GaAlS3 [Cc], gap: HSE06, wavelength: 589, thickness: 500 by r²SCAN with independent particles and HSE06's gap → spread of the onset of absorption between polarisations 0.44 eV, absorption coefficient at 589 nm 0.00 per μm, limiting solar efficiency of a film 500 nm thick 1.5 %, electronic permittivity by independent particles 4.98, Abbe number 19.3
gamma-trititanium pentaoxide by r²SCAN+U → magnetic moment 0.25 μB/atom
In₇Pd₃ [Im-3m], +2.4% axial strain in the [001] direction by TM → theoretical band gap 0.00 eV
SrRuIrO6 [P312], at 300 K by r2SCAN → frequency below which heat is carried in 100 nm grains (50%) 69 cm-1, frequency below which heat is carried in 100 nm grains (90%) 195 cm-1
Hg₂PbO₄ [C2/m] by HSE06 → theoretical band gap 1.03 eV
AlBiF₆ [R-3], 4 GPa by PBEsol+D3 → lowest optical phonon at the zone centre (negative if imaginary) 105.6 cm⁻¹
AgSbO₃ (silver metaantimonate) [C2/m] by HSE06 → theoretical band gap 1.74 eV [expt.: AgSbO3 (phase not stated): band gap 2.4 eV]
BaSrSi [F-43m], neutral Ba vacancy, 24-atom cell, from the pure elements by LDA → formation energy 2.23 eV
defect chalcopyrite ZnGa2Se4 [I-4] by r2SCAN (remark: signs depend on the cell's orientation) → electrons' part of the Pockels coefficient (r41) -3.13 pm/V, electrons' part of the Pockels coefficient (r63) -3.20 pm/V, electrons' part of the Pockels coefficient (r51) 0.26 pm/V, electrons' part of the Pockels coefficient (r13) 0.27 pm/V
LaTeCl [P4/nmm] by r²SCAN+SOC (remark: The undoped crystal's own electrons and holes change the coefficient by 10 μV/K or more up to 10¹⁹ per cm³ at 900 K, and the second set's often at heavier doping and lower temperature too. Those values hang on the gap, and on giving electrons and holes the same relaxation time. r2SCAN usually makes a gap too narrow. HSE06 gives these bands a gap of 0.89 eV) → undoped Seebeck coefficient (a, 600 K) -227 μV/K, undoped Seebeck coefficient (a, 900 K) -157 μV/K, undoped Seebeck coefficient (c, 600 K) 43 μV/K, undoped Seebeck coefficient (c, 900 K) -16 μV/K
ordered RhIn₀.₂Ga₀.₈ [P4/mmm] by r2SCAN → interband ε2 (3 eV) 12, interband ε2 (5 eV) 4.9
PbMo₃O₁₄P₂ [P2₁/m] by r²SCAN+U → volume 13.3 Å³/atom
BaSrB2F10 [Imm2] by G0W0+BSE → binding energy of the lowest direct exciton 1.707 eV, energy of the lowest bright exciton 9.621 eV, refractive index at 589 nm with excitons 1.431
Cu₂Sr₄O₇ [P2₁/c], Cl_O defect, at (0.31, 0.73, 0.19) on a 4e lattice site by r²SCAN with HSE06 band edges (remark: further charges may be stable) → transition level above valence band (+1/0) 1.43 eV, transition level below conduction band (+1/0) 0.75 eV
Ac2NiOsO8 [P-1] by r²SCAN+U → electron density of states mass 4.1 m_e, effective density of conduction states at 300 K 2.1e+20 per cm³, distance to the next conduction band of its spin 0.01 eV, hole mass 1.9 m_e, hole density of states mass 2.1 m_e, effective density of valence states at 300 K 7.7e+19 per cm³
CdMg₂TeSe₂ [Cmc2₁] by r²SCAN+rVV10 → elastic constant (C44) 12.9 GPa, elastic constant (C55) 12.8 GPa, elastic constant (C66) 14.5 GPa